{"compound": "AgZn2GaO4", "space_group": "P2/m, monoclinic", "method": "DFT-PBEsol", "unit-cell volume [Å³]": 90.11, "number of atoms in the cell": 8}
{"compound": "TlHI2", "space_group": "I4/mcm, tetragonal", "method": "DFT-PBEsol", "unit-cell volume (16 atoms) [Å³]": 504.5}
{"compound": "Zn2SnGeAs4", "space_group": "Fmm2, orthorhombic", "method": "DFT-r2SCAN", "unit-cell volume (32 atoms) [Å³]": 763.3}
{"compound": "Ba2BiTe", "space_group": "C2/m, monoclinic", "method": "r2SCAN+rVV10", "unit-cell volume [Å³]": 678.2, "number of formula units Z": 4}
{"compound": "K2HgPdF6", "space_group": "Fm-3m, cubic", "method": "DFT-r2SCAN", "unit-cell volume (Z = 4) [Å³]": 680.0}
{"compound": "rocksalt ZrC", "method": "DFT-PBEsol", "unit-cell volume [Å³]": 102.0, "number of atoms in the cell": 8}
{"compound": "Hf3SiO8", "space_group": "P-4m2, tetragonal", "method": "DFT-PBEsol", "unit-cell volume [Å³]": 124.4, "number of formula units Z": 1}
{"compound": "Ca6Cr5O15", "space_group": "P1, triclinic", "method": "PBE+U", "unit-cell volume (26 atoms) [Å³]": 320.1}